SrAg2BSe4 (space group I222) | DFT (r2SCAN) | E_above_hull: 6 meV atom⁻¹ | energy of cohesion: 3.69 eV/atom | total DOS at the Fermi energy: 0.36 per eV per atom | γ_bare: 6.80 mJ/(mol K²) | density: 5.83 g/cc
Cu3Sr2O5 (space group Cmmm, orthorhombic) | PBEsol+DMFT | γ: 10.69 mJ/(mol K²)
CuCo4 (space group I4/m, tetragonal) | DFT (r2SCAN) | E_above_hull: 90 meV atom⁻¹ | energy of cohesion: 4.47 eV/atom | total DOS at the Fermi energy: 0.79 per eV per atom | γ_bare: 9.35 mJ/(mol K²) | density: 9.11 g/cc
Sr3Cu11 (space group Immm) | DFT (r2SCAN) | E_above_hull: 40 meV atom⁻¹ | energy of cohesion: 3.46 eV/atom | total DOS at the Fermi energy: 0.34 per eV per atom | γ_bare: 11.2 mJ/(mol K²) | density: 6.33 g/cc